Crystal & Symmetry & Method & Remark & Result \\
\hline
AgP$_{2}$ & #14 & SevenNet-l3i5 (machine-learned potential) & - & cell volume 231.5 Å³; number of atoms in the cell 12; volume per atom 19.29 Å³ \\
alpha-Mg$_{2}$C$_{3}$ & - & PET-OMat-S (machine-learned potential) & - & cell volume (Z = 2) 128.6 Å³; volume per atom 12.86 Å³ \\
Mg$_{3}$RhPd$_{2}$ & #123 & r2SCAN meta-GGA & - & cell volume (Z = 1) 91.86 Å³ \\
wolframite-type ScTaO4 & P2/c & PBE0 & - & cell volume (12 atoms) 139.3 Å³ \\
KW$_{3}$O$_{9}$ & #183 & PET-OMat-S (machine-learned potential) & - & cell volume (Z = 1) 189.8 Å³ \\
Al$_{2}$N & #194 & r2SCAN meta-GGA & - & cell volume (12 atoms) 129.4 Å³ \\
Cs$_{4}$K$_{12}$Ba & #187 & r2SCAN meta-GGA & - & cell volume 1511 Å³; number of formula units Z 1 \\
KHfF5 & Immm & SevenNet-0 (machine-learned potential) & - & cell volume 286.6 Å³; number of formula units Z 2 \\
MnGe2O5 & P-1 & GGA-PBEsol & not the ground state & cell volume 170.4 Å³; number of atoms in the cell 16 \\
RbLiO & #129 & r2SCAN+rVV10 & - & cell volume 89.28 Å³; number of formula units Z 2 \\
ZnAl$_{2}$GeN$_{4}$ & #31 & r2SCAN meta-GGA & - & cell volume (Z = 2) 173.9 Å³ \\
YbAl2 & Fd-3m & PET-OMat (a learned potential that was trained on PBE), at its own relaxed structure and not DFT's & - & cell volume 471.1 Å³; number of formula units Z 8 \\